Simulation summary

HoPt$_2$Si (Pnma, #62) was studied in r2SCAN, where its electrical resistivity at 300 K equals 62.6 micro-ohm cm.
Within PBEsol, MnPt5 (Cmmm) is found to have an electrical resistivity at 300 K of 11.0 micro-ohm cm.